Computed values

1. Rb6Au2I3Br [C2/m, no. 12]: DFT-r2SCAN Frohlich binding (hole) 138 meV, Frohlich binding (electron) 51 meV
2. beta-germanium nitride [P63/m, no. 176]: DFT-r2SCAN Frohlich binding (hole) 240 meV, Frohlich binding (electron) 57 meV
3. InSiTe3 [P-31m, no. 162]: DFT-r2SCAN Frohlich binding (hole) 10 meV, Frohlich binding (electron) 8 meV